- Ag2CdO4 [I41/amd]: r2SCANh static k value 12